First-principles data

r²SCAN+U predicts that Na<sub>2</sub>FeGeCl<sub>6</sub> [No. 1] has a net magnetization of 0.00 μ_B/atom.
DFT-r2SCAN gives tetragonal CrRhPd6 [P4/mmm, #123] a nearest-neighbour Cr–Pd distance of 2.75 Å, a closest Pd–Pd contact distance of 2.75 Å and a nearest-neighbour Rh–Pd distance of 2.75 Å.
DFT-r2SCAN gives YSc<sub>5</sub>Pd<sub>6</sub> [No. 65] a formation enthalpy of -0.89 eV/atom.
r²SCAN+rVV10 predicts that beta-SnSe has an electron effective mass along the b axis of 0.073 m₀, an electron effective mass along c of 0.77 m₀ and an effective mass of electrons along the crystallographic a axis of 1.4 m₀.
r²SCAN+rVV10 predicts that K<sub>2</sub>Sb<sub>3</sub>S<sub>6</sub> [No. 12] (wavelength: 633, thickness: 10) has a smallest principal value of ħω_p of 0.51 eV, a principal plasma energy ratio ħω_p,mid/ħω_p,max of 0.99, an optical transmission window width above the lowest-energy plasmon of 1.10 eV, a R at 633 nm of 29 %, a −Re(ε)/Im(ε) at a wavelength of 633 nm of 0.00 and a L* colour parameter of 62.
r²SCAN+rVV10 predicts that K2SnAsH [P21/m] has a n(K 3p) per atom summed over filled states of 6.0, a VBM-referenced center of mass of the occupied K 3p partial DOS of -14.86 eV, a n(Sn 5s) per atom summed over filled states of 1.5, a VBM-referenced center of mass of the occupied Sn 5s partial DOS of -6.94 eV, a n(Sn 5p) per atom summed over filled states of 2.6 and a n(As 4s) per atom summed over filled states of 1.7.
DFT-HSE06 predicts that Ga on Al's site next to Zr on Al's site in wurtzite AlN [P63mc] has a (+/0) thermodynamic transition level above the valence band edge of 4.62 eV, a (+/0) thermodynamic transition level below the conduction band edge of 0.98 eV, a (0/-) thermodynamic transition level above the valence band edge of 5.28 eV and a (0/-) thermodynamic transition level below the conduction band edge of 0.31 eV.
r²SCAN+rVV10 predicts that Sc2SnTe5 [Cm] (no spin) has a formation enthalpy of -0.95 eV/atom.
r²SCAN+rVV10 predicts that CdSe [P42/mnm] has a formation enthalpy of -0.68 eV/atom. Experimentally, CdSe (P63mc) has a formation enthalpy of -144.8 kJ/mol.
DFT-r2SCAN predicts that GaAl2N3 [Cc] has a k²_max (thickness-shear mode) of 1.5 %, a maximum effective transverse piezoelectric coefficient e<sub>31</sub>,f of 0.47 C/m² and a maximum energy harvesting figure of merit of 2.9 GPa.
DFT-r2SCAN predicts that RuP<sub>3</sub> [No. 2] has an electron effective mass m<sub>e</sub>* (31° off the b-axis) of 0.54 m₀, an effective mass of electrons at an angle of 24° to the normal of the (100) plane of 0.64 m₀ and a m<sub>e</sub>* (22° from c*) of 2.2 m₀.
r²SCAN+rVV10 gives BaBiS<sub>2</sub>F [No. 129] an average Ba Bader charge of 1.60 e, an average Bi Bader charge of 1.33 e, an average S Bader charge of -1.05 e and an average F Bader charge of -0.84 e.